According to r2SCAN+rVV10, CsBiSe2 [R-3m] has a unit cell volume (hexagonal axes, 12 atoms) of 402.4 Å³.
According to r2SCAN meta-GGA, Mn4Zn3Ga [P4/mmm] has a unit-cell volume (8 atoms) of 112.9 Å³.
According to r2SCAN meta-GGA, AlY4Ga3 [P4/mmm] has a cell volume of 183.1 Å³ and a number of formula units Z of 1.
At the DFT-LDA level, TlSe [Pm-3m] shows a unit cell volume of 46.95 Å³ and a number of formula units Z of 1.
According to PET-MAD-S 1.6 (machine-learned potential), BaHfH6 [C2/m] has a cell volume of 161.9 Å³ and a number of atoms in the cell of 16.
At the HISS level, NiAg7 [Fm-3m] shows a volume of the conventional unit cell (Z = 4) of 537.3 Å³ and a volume per atom of 16.79 Å³.
According to r2SCAN meta-GGA, Na2ThP2 [P-3m1] has a conventional cell volume (Z = 1) of 123.0 Å³.
At the HSE06 hybrid DFT level, ordered Ba0.5Ca0.5TiO3 [R3] shows a cell volume (hexagonal axes, 30 atoms) of 366.0 Å³ and a volume per atom of 12.20 Å³.
According to DFT (PBEsol), Mg3Al5 [Amm2] has a unit cell volume (Z = 2) of 291.1 Å³.
At the HSE06 hybrid DFT level, CdGeN2 [Pna21] shows a unit cell volume of 209.0 Å³ and a number of atoms in the cell of 16.
According to MACE-MPA-0 (machine-learned potential), Ba2TaSnO6 [P4/mmm] has a conventional cell volume of 150.4 Å³ and a number of atoms in the cell of 10.
According to DFT (PBE), Ge3Sn3N8 [P-6] has a unit cell volume of 205.7 Å³, a number of formula units Z of 1 and a volume per atom of 14.69 Å³.